Calculated properties

Within PBEsol, potassium indium iodide (K3InI4) in I4/mmm (uniaxial [100] strain of +1%) is found to have an energy relative to the unstrained structure of 0.411 meV per atom and a uniaxial normal stress (compression negative) of 0.306 GPa.

La2Pd3CuGa4 intermetallic in P-4m2 (uniaxial [100] strain of -2.4%) was studied in PBEsol (remark: doubtful), where its energy relative to the unstrained structure equals 3.025 meV per atom.

Within PBEsol, B20 cobalt monosilicide in P213 (uniaxial [111] strain of +1%) is found to have an energy relative to the unstrained structure of 1.069 meV per atom and a uniaxial normal stress (compression negative) of 3.229 GPa.

Within r²SCAN, cesium copper arsenide (CsCuAs) in C2/m (ε_biax = -1.5% in the (100) plane) (remark: doubtful: the k-mesh, or the interpolation on it, may be too coarse) is found to have an energy relative to the unstrained structure of 2.989 meV per atom and a mean in-plane stress σ_∥ (positive = tensile) of -0.906 GPa.